Formula, Functional, Remark, Result
Fm-3m VN(100) on Fm-3m Ir(100), r²SCAN+rVV10, -, work of separation W_sep 3.74 J/m²; shortest film–substrate distance 2.05 Å; ΔΦ (VN relative to Ir) -2.13 eV
rhombohedral RbNdS2(10-14) deposited on cubic GaSb(110), r²SCAN+rVV10, -, work of separation W_sep 0.43 J/m²; shortest film–substrate distance 2.37 Å; interface dipole (ID) -1.10 eV
"tetragonal Sn(100) deposited on fcc Th(110), lattice match 4", r²SCAN+rVV10, -, work of separation W_sep 2.37 J/m²; shortest film–substrate distance 3.21 Å; ΔΦ (Sn relative to Th) 0.891 eV
double perovskite Ca3WO6(010) deposited on trigonal Si3N4(10-10), r²SCAN+rVV10, -, work of separation W_sep 3.42 J/m²; shortest film–substrate distance 1.63 Å; interface dipole (ID) -3.26 eV
Fm-3m NiSi2(110) on F-43m BN(110), r²SCAN+rVV10, this method failed a lab check: work of separation, work of separation W_sep 0.848 J/m²
Pm-3m VTc(110) on Im-3m W(110), r²SCAN+rVV10, -, work of separation W_sep 5.99 J/m²; shortest film–substrate distance 2.50 Å; ΔΦ (VTc relative to W) -0.199 eV
tetragonal PbTiO3(100) deposited on tetragonal Pb2ZrTiO6(110) [perovskite (100)], r²SCAN+rVV10, -, work of separation W_sep 2.43 J/m²; shortest film–substrate distance 2.00 Å; interface dipole (ID) 0.30 eV
cubic Fe(111) deposited on hexagonal Cd(0001), r²SCAN+rVV10, -, work of separation W_sep 2.33 J/m²; shortest film–substrate distance 2.65 Å; ΔΦ (Fe relative to Cd) 0.03 eV
LaScO3(100) with a Sr(111) overlayer, r²SCAN+rVV10, this method failed a lab check: a work of adhesion's change between two substrates, "work of separation W_sep 0.92 J/m²; min(W_sep, 2γ_metal) 0.86 J/m²; wetting angle θ 0 deg"
P4/nmm NdOBr(001) on Fm-3m MgO(100), r²SCAN+rVV10, -, work of separation W_sep 0.291 J/m²; shortest film–substrate distance 3.08 Å; interface dipole (ID) -0.230 eV
B-ended NbB2(0001) with a Cu(001) overlayer, r²SCAN+rVV10, -, "work of separation W_sep 3.40 J/m²; min(W_sep, 2γ_metal) 3.40 J/m²; wetting angle θ 47 deg; interface distance d_int 1.76 Å"
F-43m LuNiSb(110) on F-43m SiC(110), r²SCAN+rVV10, -, work of separation W_sep 2.71 J/m²; shortest film–substrate distance 2.03 Å; interface dipole (ID) -1.22 eV